According to PET-OMAD-S (machine-learned potential), NaLaLiInCl$_6$ (R3, #146) has a conventional cell volume (hexagonal axes) of 818.0 Å³ and a number of atoms in the cell of 30.
At the MS-PBEl level, LaLi$_3$Al$_2$ (P6/mmm, #191) shows a volume of the conventional unit cell (6 atoms) of 127.4 Å³.
According to r2SCAN+rVV10, C$_{16}$H$_{12}$Ag$_2$N$_8$ (P$\bar{1}$, #2) has a unit cell volume (Z = 1) of 422.6 Å³.
At the r2SCAN+D4 level, alpha-GaO(OH) shows a unit cell volume (16 atoms) of 129.8 Å³.
According to HSE06, Sr$_3$N$_2$ (C2/m, #12) has a unit cell volume (30 atoms) of 636.1 Å³.
According to r²SCAN, LuThIr (Pnma, #62) has a unit-cell volume (Z = 4) of 301.9 Å³.
According to PBE, HfZrGe$_2$O$_8$ (Pmmm, #47) has a unit cell volume (12 atoms) of 138.5 Å³ and a volume per atom of 11.54 Å³.
At the PBEsol level, ZnIn2SnSb4 (Fmm2) shows a unit cell volume (32 atoms) of 1052 Å³.
At the r²SCAN level, Cd$_2$Si$_2$AsP$_3$ (C2, #5) shows a unit-cell volume of 350.1 Å³ and a number of formula units Z of 2.
At the r2SCAN+U+rVV10 level, Mn$_2$BrF$_3$ (P$\bar{3}$m1, #164) shows a volume of the unit cell (Z = 2) of 214.6 Å³ and a volume per atom of 17.88 Å³.
At the LDA level, w-BN shows a unit-cell volume of 23.12 Å³ and a number of atoms in the cell of 4.
According to r2SCAN+U, AlCrMoO$_6$ (P4$_2$nm, #102) has a volume of the conventional unit cell (18 atoms) of 179.1 Å³.
At the r²SCAN level, Zn$_2$ZrO$_4$ (Pbam, #55) shows a conventional cell volume (Z = 2) of 165.6 Å³.
According to r2SCAN+D3(BJ), InGa (Cmmm, #65) has a conventional cell volume of 86.72 Å³, a number of formula units Z of 2 and a volume per atom of 21.68 Å³.
At the r2SCAN+U level, Cr$_2$Mo$_3$O$_{12}$ (R$\bar{3}$c, #167) shows a unit cell volume (hexagonal axes) of 1735 Å³ and a number of atoms in the cell of 102.
According to PET-MAD-S 1.6 (machine-learned potential), Al$_4$Sb$_3$As (P$\bar{4}$3m, #215) has a unit cell volume (8 atoms) of 222.4 Å³.
According to PBE, ZrV$_2$N$_3$ (I4/mmm, #139) has a conventional cell volume (Z = 2) of 121.5 Å³.
According to r2SCAN+U, Li$_2$Mo$_3$F$_{12}$ (P2$_1$/c, #14) has a unit cell volume of 437.6 Å³ and a number of formula units Z of 2.
According to vdW-DF2, tetragonal LaVO$_4$ (I4$_1$/amd, #141) has a unit-cell volume of 390.7 Å³ and a number of atoms in the cell of 24.
According to r2SCAN+rVV10, MgGeTe$_2$ (R$\bar{3}$m, #166) has a cell volume V (hexagonal axes) of 317.5 Å³ and a number of atoms in the cell of 12.
According to PBEsol, AgInSiSe$_4$ (I$\bar{4}$, #82) has a unit cell volume of 347.9 Å³, a number of atoms in the cell of 14 and a volume per atom of 24.85 Å³.
According to PBEsol, CoAg (P$\bar{6}$m2, #187) has a unit cell volume (Z = 1) of 27.62 Å³.
According to HSE06, Zr$_2$InSn (P4/mmm, #123) has a unit cell volume of 87.87 Å³ and a number of formula units Z of 1.
At the BEEF-vdW level, orthorhombic ZnAs shows a volume of the unit cell of 331.4 Å³ and a number of atoms in the cell of 16.
At the PET-OMat-S (machine-learned potential) level, Rb$_2$YScS$_4$ (P$\bar{3}$m1, #164) shows a volume of the conventional unit cell of 209.2 Å³ and a number of atoms in the cell of 8.
According to HSE06+D3, Bi$_3$SbSe$_2$Te$_4$ (Pm, #6) has a cell volume of 321.1 Å³, a number of atoms in the cell of 10 and a volume per atom of 32.11 Å³.
At the PBE level, PtNiCu$_2$Al$_4$ (Pmm2, #25) shows a unit cell volume (8 atoms) of 107.3 Å³ and a volume per atom of 13.41 Å³.
According to HSE06, Sr$_2$AgZn (Amm2, #38) has a unit-cell volume of 262.7 Å³, a number of formula units Z of 2 and a volume per atom of 32.83 Å³.
According to PBEsol, OsFeP2 (P21/m) has a unit-cell volume of 98.11 Å³ and a number of formula units Z of 2.
At the rev-vdW-DF2 level, GeS$_2$ (P4$_2$/nmc, #137) shows a cell volume of 133.8 Å³ and a number of formula units Z of 2.
At the r²SCAN level, MgLaPt$_4$Al$_2$ (R$\bar{3}$m, #166) shows a cell volume (hexagonal axes) of 429.0 Å³ and a number of atoms in the cell of 24.
At the r²SCAN level, RaIrPtSe5O (P1) shows a cell volume V of 232.5 Å³ and a number of atoms in the cell of 9.